{"compound": "monoclinic CoNiCuAl3", "space_group": "P2/m", "method": "PBE", "density [g/cm³]": 5.02, "energy above competing phases [meV/atom]": 141, "cohesive energy [eV/atom]": 4.30, "states at Fermi level [per eV per atom]": 0.47}
{"compound": "LiIn3Bi", "space_group": "P4mm", "method": "r2SCAN+rVV10", "density [g/cm³]": 7.50, "energy above competing phases [meV/atom]": 25, "cohesive energy [eV/atom]": 2.58, "states at Fermi level [per eV per atom]": 0.37}
{"compound": "hexagonal FeIrSi", "space_group": "P-62m", "method": "r2SCAN", "density [g/cm³]": 11.37, "cohesive energy [eV/atom]": 5.91, "states at Fermi level [per eV per atom]": 0.40}
{"compound": "Cu2HgSnS4", "space_group": "I-42m", "measured": "density 5.66 g/cm³ (tetragonal, X-ray density)", "method": "r2SCAN", "density [g/cm³]": 5.59, "energy above competing phases [meV/atom]": 4, "cohesive energy [eV/atom]": 3.30, "states at Fermi level [per eV per atom]": 0.00}